- Bi3SbS6 [#11]: an optimally tuned hybrid (PBE-based) tuned amount of Fock exchange in the short range 18.6 %, spatial spread of the Wannier orbital on which the hybrid functional is tuned 3.10 Å²